DFT results

Crystal & Space group & Functional & Result \\
\hline
RbHSeO4 & P1 & r²SCAN + SOC & valence-band spin splitting Δv 0.00 meV; CB spin splitting 0.00 meV \\
PbO & P63mc & r²SCAN + SOC & valence-band spin splitting Δv 0.00 meV; CB spin splitting 0.00 meV; spin-splitting parameter α of the conduction band 0.05 eV Å \\
GeSi2As3 & C2/m & r²SCAN + SOC & valence-band spin splitting Δv 0.00 meV; valence-band linear Rashba/Dresselhaus spin-splitting coefficient 0.00 eV Å; CB spin splitting 0.00 meV; spin-splitting parameter α of the conduction band 0.00 eV Å \\
C11H17NO3S & P-1 & r²SCAN + SOC & valence-band spin splitting Δv 0.00 meV; valence-band linear Rashba/Dresselhaus spin-splitting coefficient 0.00 eV Å; CB spin splitting 0.00 meV; spin-splitting parameter α of the conduction band 0.00 eV Å \\
In2Ti6Si2O(PO4)12 & R-3 & r²SCAN + SOC & valence-band spin splitting Δv 0.00 meV; valence-band linear Rashba/Dresselhaus spin-splitting coefficient 0.00 eV Å; CB spin splitting 0.00 meV; spin-splitting parameter α of the conduction band 0.00 eV Å \\
ThSiO4 & P21/c & r²SCAN + SOC & valence-band spin splitting Δv 0.00 meV; valence-band linear Rashba/Dresselhaus spin-splitting coefficient 0.00 eV Å; CB spin splitting 0.00 meV; spin-splitting parameter α of the conduction band 0.00 eV Å \\
Ca2Ga2O5 & Ima2 & r²SCAN + SOC & valence-band spin splitting Δv 0.00 meV; CB spin splitting 0.00 meV \\
Na2TlInCl6 & R3 & r²SCAN + SOC & valence-band spin splitting Δv 4 meV; CB spin splitting 28 meV; spin-splitting parameter α of the conduction band 0.24 eV Å \\
Na3BrCl2 & P-3m1 & r²SCAN + SOC & valence-band spin splitting Δv 0.00 meV; valence-band linear Rashba/Dresselhaus spin-splitting coefficient 0.00 eV Å; CB spin splitting 0.00 meV; spin-splitting parameter α of the conduction band 0.00 eV Å \\
LiBe2AsH2 & P21/m & r²SCAN + SOC & valence-band spin splitting Δv 0.00 meV; valence-band linear Rashba/Dresselhaus spin-splitting coefficient 0.00 eV Å; CB spin splitting 0.00 meV; spin-splitting parameter α of the conduction band 0.00 eV Å \\
CsKNaF3 & P2_1/m & r²SCAN + SOC & valence-band spin splitting Δv 0.00 meV; valence-band linear Rashba/Dresselhaus spin-splitting coefficient 0.00 eV Å; CB spin splitting 0.00 meV; spin-splitting parameter α of the conduction band 0.00 eV Å \\
AcAgO2 & P63/mmc & r²SCAN + SOC & valence-band spin splitting Δv 0.00 meV; valence-band linear Rashba/Dresselhaus spin-splitting coefficient 0.00 eV Å; CB spin splitting 0.00 meV; spin-splitting parameter α of the conduction band 0.00 eV Å \\